Calculated properties

r2SCAN gives RhIrP (F-43m) a net moment of 0.0 μB per atom.
r2SCAN gives intermetallic MnFeNi6 (Fm-3m) a net moment of 1.4 μB per atom.
r2SCAN gives intermetallic Ca12AgZn6 (Im-3) a net moment of 0.0 μB per atom.
r2SCAN+U gives nickel titanium molybdenum oxide (NiTiMoO6) (P4_2nm) a net moment of 0.0 μB per atom.
PBE gives MnP-type chromium arsenide (remark: in its own antiferromagnetic order) a net moment of 0.0 μB per atom. Experimentally, CrAs (zincblende, F-43m) has a saturation moment per atom of 1.5 μB (film, 300 K, epitaxial on GaAs(001), field in plane, SQUID magnetometry).
r2SCAN+U gives 4H-BaCrO3 (P63/mmc) a net moment of 0.4 μB per atom.
r2SCAN gives nickel tungstate (P2/c) (-1% biaxial strain parallel to (001)) (remark: not the ground state) a net moment of 0.3 μB per atom.
r2SCAN gives FeGa4Al (I4/mcm) a net moment of 0.3 μB per atom.